Computed values

Q: What does DFT (PBEsol) give for LaAgZn2 (space group R3m)?
A: The electronic density of states near the Fermi level (within about 0.2 eV) is 0.826 states/eV per atom, the Fermi-surface average of vF is 3.590 10⁵ m/s, the G_Hill is 20.33 GPa, the E_VRH is 55.45 GPa, the C11 is 115.0 GPa and the C12 is 53.10 GPa.

Task: estimate the GFN1-xTB (tight binding) result for Si2CGe (space group Pmm2) (under uniaxial strain of -2.25% in the [010] direction).
Answer: electronic density of states near the Fermi level (within about 0.2 eV) 0.093 states/eV per atom, energy difference ΔE with respect to the unstrained lattice 3.408 meV per atom and uniaxial stress (tension positive) -3.039 GPa

Task: estimate the OFR2 result for the (110) surface of Li8Pb3 (space group C2/m) (8.1 Å film).
Answer: electronic density of states near the Fermi level (within about 0.2 eV) 0.447 states/eV per atom

Q: What does DFT-LDA give for Sm2ZnIn (space group P4/mmm)?
A: The electronic density of states near the Fermi level (within about 0.2 eV) is 6.114 states/eV per atom, the Fermi-surface average of vF is 0.536 10⁵ m/s, the degree of spin polarisation around EF is 89.83 % and the largest atomic spin magnetic moment is 5.669 μB.